Calculated properties

Within PBEsol, AgMg₂Ni in Fm3̄m (remark: without LO-TO splitting) is found to have a top optical phonon of 282 cm-1.

Within r²SCAN+rVV10, AuScSnTe₃ in P2₁/m is found to have a mean electron mass of 0.39 m_e.

A missing As atom in As₂La in Cc (4a (0.2, 0.38, 0.1), allowed μi giving the lowest defect ΔHf) was studied in r²SCAN with HSE06 band edges (remark: further charges may be stable), where its formation energy with Fermi level in mid gap equals 1.50 eV.

orthorhombic Ca₂SnO₄ (010) on a tetragonal KN₃ (112) substrate was studied in r²SCAN+rVV10, where its work of separation equals 0.92 J/m², its shortest distance across equals 2.49 Å and its interface dipole equals 0.21 eV.

Within PBEsol+DMFT, AgNi8In3 in R3m (on the lattice of AgCu8In3) is found to have a largest lasting moment of a d shell in the paramagnet of 0.257 μB, a largest instantaneous moment of a d shell of 1.024 μB and a mass enhancement of the quasiparticles of 2.027.

Within r2SCAN, Al₄Gd₄O₁₁ in Pm (temperature: 600 K) is found to have a median free path (heat carriers) of 30 nm, a median speed (heat carriers) of 3.1 km/s and a median lifetime (heat carriers) of 8.3 ps.

Within HSE06, F on O's site in delafossite CuRhO2 in R-3m (remark: further charges may be stable) is found to have a transition level above valence band (+1/0) of 1.48 eV, a transition level below conduction band (+1/0) of 0.77 eV, a transition level above valence band (0/-1) of 1.75 eV and a transition level below conduction band (0/-1) of 0.50 eV.

Within r²SCAN+rVV10, hexagonal Ti (0001) on a cubic CuI (111)A substrate, coincidence cell 2 is found to have a shortest distance across of 2.43 Å and an interface dipole of 1.34 eV.